Compound; Space group; Method; Result
LiHS (lithium hydrosulfide); #40; G0W0 with the Bethe-Salpeter equation (from r²SCAN); "calculated G0W0+BSE optical gap 5.51 eV; lowest direct exciton energy (G0W0+BSE) 5.51 eV; calculated exciton binding energy E_b accounted for in the optical band gap 0.77 eV"
ordered Mn3Al0.5In0.5; #200; PBE; calculated E_gap 0.00 eV